{"formula": "Tl2MgCl2", "sg": "P-3m1", "xc": "r2SCAN+rVV10", "net magnetic moment μ [μB per atom]": 0.00}
{"formula": "tantalum nickel osmium silicide (Ta₆Ni₈Os₈Si₇)", "sg": "Fm-3m, cubic", "xc": "r²SCAN", "enthalpy of formation [eV per atom]": -0.48}
{"formula": "yttrium rhodium silicide (Y₈Rh₃Si₉)", "sg": "Pm, monoclinic", "xc": "r²SCAN", "theoretical density [g cm⁻³]": 5.37, "formation energy with respect to competing phases [meV per atom]": 56, "energy of cohesion [eV per atom]": 5.52, "total DOS at the Fermi energy [per eV per atom]": 0.34}
{"formula": "tantalum manganese phosphide (TaMnP)", "sg": "P-62m, hexagonal", "xc": "r²SCAN", "theoretical density [g cm⁻³]": 11.10, "formation energy with respect to competing phases [meV per atom]": 32, "energy of cohesion [eV per atom]": 5.60, "total DOS at the Fermi energy [per eV per atom]": 0.42}
{"formula": "strontium thorium nitride (SrThN₂)", "sg": "R-3m, rhombohedral", "xc": "r2SCAN+rVV10", "cell volume per atom [Å³ per atom]": 18.1}
{"formula": "MnCrO3", "sg": "P-1", "xc": "r2SCAN+U", "maximum atomic magnetic moment μ_max [μ_B]": 3.31, "μ_0M [T]": 0.00}
{"formula": "cobalt oxide (Co₅O₈)", "sg": "C2/m, monoclinic", "xc": "r2SCAN+U", "theoretical density [g cm⁻³]": 5.31, "formation energy with respect to competing phases [meV per atom]": 138}
{"formula": "cobalt hydride (Co₆H)", "sg": "P-31m, trigonal", "case": "double counting: fixed, kelvin: 600", "xc": "PBEsol+DMFT at 600 K with a fixed double counting, paramagnetic", "PM-state E_gap (DMFT) [eV]": 0.0, "effective mass enhancement from dynamical mean-field theory": 2.1, "coefficient of the T-linear electronic heat capacity per formula unit in DMFT [mJ/(mol K²)]": 96.1, "largest screened local moment along one axis from paramagnetic DMFT [μ_B]": 0.7, "maximum root-mean-square z component of the instantaneous local moment in DMFT [μ_B]": 1.59}
{"formula": "cadmium rhodium oxide (CdRhO₃)", "sg": "R-3, rhombohedral", "case": "double counting: following, kelvin: 600", "xc": "PBEsol+DMFT at 600 K, paramagnetic", "PM-state E_gap (DMFT) [eV]": 0.0, "effective mass enhancement from dynamical mean-field theory": 1.5, "coefficient of the T-linear electronic heat capacity per formula unit in DMFT [mJ/(mol K²)]": 12.5, "largest screened local moment along one axis from paramagnetic DMFT [μ_B]": 0.4, "maximum root-mean-square z component of the instantaneous local moment in DMFT [μ_B]": 1.36}
{"formula": "nickel aluminum silicide (Ni₂Al₂Si)", "sg": "P2/m, monoclinic", "xc": "r²SCAN", "theoretical density [g cm⁻³]": 5.12, "formation energy with respect to competing phases [meV per atom]": 15, "energy of cohesion [eV per atom]": 4.82, "total DOS at the Fermi energy [per eV per atom]": 0.21}
{"formula": "gallium sulfide (Ga₂S₃)", "sg": "C2/m, monoclinic", "experiment": "Ga2S3 (Cc): band gap 3.2 eV", "xc": "HSE06@PBE", "computed minimum direct band gap [eV]": 1.500}
{"formula": "Ge₂SbAsTe₅", "sg": "P3m1, trigonal", "xc": "r2SCAN+D4", "theoretical density [g cm⁻³]": 6.30}